Crystal & Space group & Method & Result \\
\hline
B₂Fe₅Mn₂Si & P4/mbm, no. 127 & r2SCAN & spontaneous magnetization 0.39 T; spin polarization at EF 30 % \\
CsNpSe₃Sn & P2₁/m, no. 11 & r2SCAN+rVV10 & spontaneous magnetization 0.22 T \\
FeNi₄Pd & C2/m, no. 12 & r2SCAN & spontaneous magnetization 1.06 T; spin polarization at EF -59 % \\
F₆FeK₂ & C2/m, no. 12 & r2SCAN+U & spontaneous magnetization 0.37 T \\
CuFePdPt & I4̄m2, no. 119 & r2SCAN & spontaneous magnetization 0.86 T; spin polarization at EF -43 % \\
C₁₆H₃₂N₆NiO₁₄ & P1̄, no. 2 & r2SCAN+rVV10 & spontaneous magnetization 0.040 T \\
Ca₂CeN₂ & R3̄m, no. 166 & r2SCAN+rVV10 & spontaneous magnetization 0.075 T; spin polarization at EF 66 % \\
Br₈CeCs₃Li₂ & P3̄m1, no. 164 & r2SCAN+U & spontaneous magnetization 0.021 T \\
Mg₄ScZn₅ & P4/mmm, no. 123 & r2SCAN & spontaneous magnetization 0.025 T; spin polarization at EF 10 % \\
CaCeBi & I4/mmm & r2SCAN+rVV10 & spontaneous magnetization 0.22 T \\
As₂CuF₁₂O₄Se₂ & C2, no. 5 & r2SCAN & spontaneous magnetization 0.039 T \\
Bi₃Pd₁₂V & P4/mmm, no. 123 & r2SCAN & spontaneous magnetization 0.11 T; spin polarization at EF 23 % \\